Calculated properties

| compound | symmetry | case | functional | κL,max/κL,min at 300 K (r2SCAN, BTE) | ratio of coherence conductivity κc to total lattice thermal conductivity κL at 300 K (BTE with the r2SCAN functional) [%] | four-phonon scattering fraction for heat-carrying modes at 300 K from the Boltzmann transport equation with r2SCAN [%] |
|---|---|---|---|---|---|---|
| wolframite InTaO4 | P2/c | temperature: 300, grain: 20 | r2SCAN meta-GGA | 1.64 | 3 | 4 |